Calculated properties

Q: What does Boltzmann equation in r2SCAN+rVV10 give for AgAsS2 (R-3) (temperature: 300)?
A: The mean lattice thermal conductivity at 300 K by the Boltzmann equation in r2SCAN is 0.64 W/(m K), the lattice thermal conductivity in its worst direction at 300 K by the Boltzmann equation in r2SCAN is 0.58 W/(m K), the ratio of the best direction's lattice thermal conductivity to the worst's at 300 K by the Boltzmann equation in r2SCAN is 1.15, the mean width of the phonons, as a share of their frequency, in r2SCAN with dispersion forces at 300 K is 4.9 % and the share of the lattice thermal conductivity that is tunnelling between modes in r2SCAN with dispersion forces at 300 K is 25 %.

Q: What does r2SCAN+rVV10 with HSE06 band edges give for zinc fluoride (100) (P4_2/mnm) deposited on silicon(100) (Fd-3m), lattice match 3?
A: The valence offset (film less substrate) is -5.16 eV and the conduction offset (film less substrate) is -0.118 eV.

Task: estimate the r²SCAN result for Al5N2As3 (R3m) (on the lattice of Al5N2P3).
Answer: lowest optical phonon at the zone centre (negative if imaginary) 47.11 cm⁻¹

Task: estimate the r2SCAN + spin-orbit coupling result for Cs2NaSe4V (P2_1/m, no. 11).
Answer: valence spin splitting 0.00 meV, valence spin splitting coefficient α 0.00 eV Å, conduction spin splitting 0.00 meV and conduction spin splitting coefficient α 0.00 eV Å